{"formula": "TiPt14Cu", "sg": "P4/mmm", "xc": "r2SCAN", "formation energy relative to the convex hull [meV/atom]": 37, "E_coh [eV atom⁻¹]": 5.78, "density of states at the Fermi level [per eV per atom]": 1.14, "unenhanced Sommerfeld coefficient γ [mJ/(mol K²)]": 43.0, "volumetric mass density [g/cc]": 19.64, "ΔHf (incl. SOC) [eV atom⁻¹]": -0.266}
{"formula": "Sr2PdPt3Ge4", "sg": "P-4m2", "xc": "r2SCAN", "formation energy relative to the convex hull [meV/atom]": 0.0, "E_coh [eV atom⁻¹]": 4.86, "density of states at the Fermi level [per eV per atom]": 0.43, "unenhanced Sommerfeld coefficient γ [mJ/(mol K²)]": 10.2, "volumetric mass density [g/cc]": 9.77, "ΔHf (incl. SOC) [eV atom⁻¹]": -0.821}
{"formula": "La3GaSn2", "sg": "Pnma", "xc": "r2SCAN", "formation energy relative to the convex hull [meV/atom]": 75, "E_coh [eV atom⁻¹]": 4.35, "density of states at the Fermi level [per eV per atom]": 0.49, "unenhanced Sommerfeld coefficient γ [mJ/(mol K²)]": 6.90, "volumetric mass density [g/cc]": 6.44, "ΔHf (incl. SOC) [eV atom⁻¹]": -0.829}
{"formula": "Rh2IrGa4", "sg": "Cmmm", "xc": "r2SCAN", "formation energy relative to the convex hull [meV/atom]": 55, "E_coh [eV atom⁻¹]": 4.77, "density of states at the Fermi level [per eV per atom]": 0.38, "unenhanced Sommerfeld coefficient γ [mJ/(mol K²)]": 6.30, "volumetric mass density [g/cc]": 10.75, "ΔHf (incl. SOC) [eV atom⁻¹]": -0.565}
{"formula": "NaC3", "sg": "P-3m1", "xc": "r2SCAN+rVV10, quasi-harmonic to first order, at constant pressure, with the electrons' part, if any", "r2SCAN-calculated heat capacity Cp at 300 K [J/(mol K)]": 54.0}
{"formula": "Zr4RuPd", "sg": "P4/mmm", "xc": "PBEsol+DMFT", "electronic specific-heat coefficient γ [mJ/(mol K²)]": 14.514}
{"formula": "V3Mn6AlSi2", "sg": "Immm", "case": "double counting: fixed, bands: pbesol, kelvin: 600", "xc": "PBEsol+DMFT at 600 K with a fixed double counting", "magnetic-ion PDOS normalized to the total DOS at the poorer DMFT gap edge (0 when the gap is absent or determined by a wide band) [%]": 0.00, "electronic heat capacity coefficient by DMFT [mJ/(mol K²)]": 66}
{"formula": "TaV4CoGa4", "sg": "P4/m", "case": "double counting: fixed, bands: pbesol, kelvin: 600", "xc": "PBEsol+DMFT at 600 K with a fixed double counting", "magnetic-ion PDOS normalized to the total DOS at the poorer DMFT gap edge (0 when the gap is absent or determined by a wide band) [%]": 0.00, "electronic heat capacity coefficient by DMFT [mJ/(mol K²)]": 32}
{"formula": "GaP", "sg": "P42/mnm", "xc": "PET-OMAD-S (machine-learned potential)", "lowest optical phonon frequency at Γ (imaginary shown as negative) [cm⁻¹]": 30.93, "αV/3 (300 K) [×10⁻⁶ K⁻¹]": 7.377, "Grüneisen coefficient at a temperature of 300 K": 0.933, "CP(T = 300 K) [J/(mol K)]": 44.34, "S at 298.15 K [J/(mol K)]": 54.86, "observed": "GaP (F-43m): Grüneisen parameter = 0.76 (high-temperature value, thermal expansion), heat capacity = 44.4 J/(mol K) (298 K), standard entropy = 52.3 J/(mol K) (298 K); GaP (cubic, F-43m): linear thermal expansion coefficient = 5.3 10⁻⁶/K"}
{"formula": "SrCu2Zn3", "sg": "Cmcm", "xc": "r2SCAN", "formation energy relative to the convex hull [meV/atom]": 0.0, "E_coh [eV atom⁻¹]": 2.54, "density of states at the Fermi level [per eV per atom]": 0.38, "unenhanced Sommerfeld coefficient γ [mJ/(mol K²)]": 5.40, "volumetric mass density [g/cc]": 6.45}
{"formula": "Ge38Se62 glass (at.%)", "xc": "r2SCAN+rVV10", "remark": "a learned potential made the glass", "vibrational entropy (300 K) [k_B per atom]": 4.76, "phonon zero-point energy [meV/atom]": 27.9}
{"formula": "CoNi6Cu2", "sg": "P-6m2", "xc": "r2SCAN", "formation energy relative to the convex hull [meV/atom]": 91, "E_coh [eV atom⁻¹]": 4.41, "density of states at the Fermi level [per eV per atom]": 0.93, "unenhanced Sommerfeld coefficient γ [mJ/(mol K²)]": 19.62, "volumetric mass density [g/cc]": 9.16}